Computed values

Sc3MgO (scandium magnesium oxide) (space group Cm) by r²SCAN => CIELAB lightness 77, a* value 1, b* 5, chroma (C*_ab) 5
Ba3Al4O9 (barium aluminum oxide) (space group P-1), Mg at the Al position (MgAl), Wyck. 2i, x/a = 0.41, y/b = 0.18, z/c = 0.81 by r2SCAN with HSE06 band edges (remark: further charges may be stable) => number of unpaired spins in charge state 0 1, number of unpaired spins in charge state -1 0.00
Ag2HfF6 (space group P-62m) by r²SCAN => band-gap shift per unit pressure 17.3 meV/GPa, calculated band gap volume deformation potential -1.55 eV, calculated slope of the minimum direct gap vs. ln(V/V_0) -1.78 eV, bulk modulus −V(∂P/∂V) 89.4 GPa
MgCdCo2O4 (magnesium cadmium cobalt oxide) (space group Cmmm) by PET-OMat-S (machine-learned potential) => bulk elastic modulus 151 GPa
ScGaN2 (scandium gallium nitride) (space group Cm) by PET-OMAD-S (machine-learned potential) => min. optical phonon freq. at Γ (imag. as negative) 131.7 1/cm
Rb2SeCl6 (space group Fm-3m) by r2SCAN+rVV10 => phonon free energy at 50 K 24 meV/atom, phonon free energy at 100 K 17 meV/atom, phonon free energy at 200 K -8 meV/atom, phonon free energy at 298 K -45 meV/atom, phonon free energy at 600 K -203 meV/atom, phonon free energy at 1000 K -471 meV/atom
Ba6Mg7H26 (space group Immm) by r2SCAN shifted to the HSE06 gap => E_onset (direct absorption, α = 1/μm) 4.32 eV, calculated blueshift of the absorption onset from the bandgap 0.33 eV, E_onset (direct absorption, α = 10/μm) 4.95 eV, optical absorption coefficient for vertical transitions at a wavelength of 589 nm 0.00 per μm, theoretical maximum power conversion efficiency of a 0.5 μm thick solar cell from direct absorption 0.0 %
Cl7SeTi3 (space group P3), at T = 300 K by r2SCAN+U+rVV10 => cutoff frequency for 50% of the phonon heat transport 44 1/cm, cutoff frequency for 90% of the phonon heat transport 95 1/cm